First-principles data

Crystal  Symmetry  Case  Method  Median group velocity vg of the heat carriers in the direction of maximum thermal conductivity [km s⁻¹]  Median heat-carrier lifetime in the most thermally conductive direction [ps]
WSeS  P-3m1  at 600 K  r2SCAN+rVV10  2.3  33